r2SCAN with HSE06 band edges gives a Ga$_\text{Al}$ center in cubic ordered Ga$_{0.75}$Al$_{0.25}$N (space group #215) (optimal growth conditions for forming the defect) a formation energy with Fermi level in mid gap of 0.04 eV.
r2SCAN predicts that hexagonal Sr$_{5}$Si$_{7}$ (space group #189) has a plasma frequency of 2.42 eV, a rms Fermi velocity of 5.13 ×10⁵ m/s, a resistivity times mean free path of 44.6 ×10⁻¹⁶ Ω m², a lowest plasma frequency of 0.81 eV, a highest plasma frequency of 4.02 eV and a resistivity times mean free path along best axis of 16.5 ×10⁻¹⁶ Ω m².
MACE-MPA-0 (machine-learned potential) gives rhombohedral ordered In$_{0.5}$Al$_{0.5}$Te (space group #166) an elastic constant C44 of 22.08 GPa, a Poisson's ratio (Hill average) of 0.286, a longitudinal speed of sound in a polycrystal of 3.204 km/s, a transverse speed of sound in a polycrystal of 1.753 km/s and an elastic Debye temperature of 189.1 K.
r2SCAN predicts that trigonal Y$_{2}$CH (space group #156) has a magnetic moment of 0.0 μB per atom.
HSE06+D3 predicts that trigonal InBiCl$_{6}$ (space group #149) has a theoretical band gap of 4.5 eV.
r2SCAN predicts that tetragonal La$_{3}$Ti$_{2}$Ge$_{2}$Si$_{2}$N$_{11}$ (space group #106) has a magnetic moment of 0.0 μB per atom.
r2SCAN+rVV10 gives GdSeBr (space group Pmmn) a hole mass (along b) of 0.26 m_e and a hole mass (along a) of 1.1 m_e.
r2SCAN+rVV10 gives K2SnI2Br2 (space group C2/m) an electron mass (along b) of 0.25 m_e, an electron mass (at 3° from c) of 0.93 m_e and an electron mass (at 3° from the normal to the bc plane) of 4.5 m_e.